First-principles data

1. zinc-blende zirconium(IV) carbide: DFT (r2SCAN) volume of the conventional unit cell (Z = 4) 131.9 Å³
2. RhPt3 (P4/mmm): MACE-MPA-0 (machine-learned potential) volume of the conventional unit cell 61.21 Å³, number of formula units Z 1, volume per atom 15.30 Å³
3. Hg2AsF (P3m1): DFT-PBEsol volume of the conventional unit cell 91.09 Å³, number of atoms in the cell 4, volume per atom 22.77 Å³
4. Ni7Al (I4/mmm): DFT-PBEsol volume of the conventional unit cell (Z = 2) 169.9 Å³, volume per atom 10.62 Å³
5. TlAu$_{3}$Rb$_{2}$ (Pmma, #51): HSEsol volume of the conventional unit cell 346.7 Å³, number of formula units Z 2
6. Li2Ca2BrCl5 (P1): MACE-MPA-0 (machine-learned potential) volume of the conventional unit cell 252.5 Å³, number of atoms in the cell 10
7. CoW$_{2}$B$_{2}$ (Immm, #71): DFT-PBEsol volume of the conventional unit cell 101.0 Å³, number of formula units Z 2
8. δ′-dititanium nitride: GFN1-xTB (tight binding) volume of the conventional unit cell (Z = 4) 146.8 Å³
9. Cu$_{6}$YLaCa (P6/mmm, #191): DFT-PBEsol volume of the conventional unit cell 336.7 Å³, number of atoms in the cell 18
10. B3P2N (P3m1): hybrid DFT (HSE06) volume of the conventional unit cell 115.8 Å³, number of atoms in the cell 12
11. Al$_{4}$GaSb$_{5}$ (Imm2, #44): HSE06+D3 volume of the conventional unit cell 561.6 Å³, number of formula units Z 2
12. CsCl-type AuMg: optB88-vdW volume of the conventional unit cell 35.95 Å³, number of formula units Z 1
13. PbBi$_{2}$CdO$_{6}$ (R3, #146): BLYP volume of the conventional unit cell (hexagonal axes, Z = 3) 500.8 Å³
14. Ga$_{4}$NP$_{2}$As (P3m1, #156): DFT-PBEsol volume of the conventional unit cell (8 atoms) 147.5 Å³
15. W$_{2}$CO (P3m1, #156): DFT-PBEsol volume of the conventional unit cell (4 atoms) 47.96 Å³, volume per atom 11.99 Å³
16. PtTc$_{2}$Hf$_{3}$ (P4/mmm, #123): DFT (r2SCAN) volume of the conventional unit cell (6 atoms) 104.8 Å³, volume per atom 17.47 Å³
17. Gd2AuAs3 (Pnma): PBE+U volume of the conventional unit cell 553.2 Å³, number of atoms in the cell 24
18. Cs2KRbO4Cl2 (Cm): DFT-PBEsol volume of the conventional unit cell 548.7 Å³, number of formula units Z 2
19. Ge$_{3}$P$_{4}$ (P$\bar{4}$3m, #215): DFT (r2SCAN) volume of the conventional unit cell 142.6 Å³, number of atoms in the cell 7
20. Ni$_{7}$Fe$_{3}$ (C2/m, #12): DFT (r2SCAN) volume of the conventional unit cell 218.8 Å³, number of atoms in the cell 20, volume per atom 10.94 Å³
21. L12 Pd$_{3}$Ti: rSCAN volume of the conventional unit cell (4 atoms) 59.04 Å³
22. AgBa$_{3}$Si$_{2}$O$_{8}$ (C2/m, #12): DFT (r2SCAN) volume of the conventional unit cell 422.0 Å³, number of formula units Z 2
23. Co$_{4}$Gd$_{3}$Ge$_{4}$ (I$\bar{4}$3m, #217): DFT (r2SCAN) volume of the conventional unit cell 382.6 Å³, number of formula units Z 2
24. Cu$_{2}$PtTi (P2$_{1}$/m, #11): DFT (r2SCAN) volume of the conventional unit cell 108.8 Å³, number of atoms in the cell 8, volume per atom 13.60 Å³